We ran r2SCAN on Al₈Mn₄Tm (No. 139) and found that its unit cell volume is 397.8 Å³ and its number of formula units Z is 2.
When ZnAgRbS₂ (No. 67) is calculated with PBEsol, the unit cell volume is 487.3 Å³, the number of atoms in the cell is 20 and the volume per atom is 24.37 Å³.